Simulation summary

Task: estimate the r2SCAN+rVV10 result for Ba2SrS3 (Immm).
Answer: electrons per atom (filled shells, Ba 5p) 6.0, band centre from the valence band top (filled shells, Ba 5p) -11.48 eV, electrons per atom (filled shells, S 3p) 5.5 and band centre from the valence band top (filled shells, S 3p) -0.85 eV

Q: What does r2SCAN meta-GGA give for V8Ga2P (C2/m)?
A: The electrons per atom (filled shells, P 3p) is 3.7 and the band centre from the Fermi level (filled shells, P 3p) is -4.79 eV.